MgVO3 (Cmcm) by GW (G0W0 from r2SCAN) => calculated band gap 3.59 eV